We ran r²SCAN+rVV10 with HSE06 band edges on Pt (111) bonded to baddeleyite-structured ZrO₂ (111) and found that its electron barrier is 2.12 eV.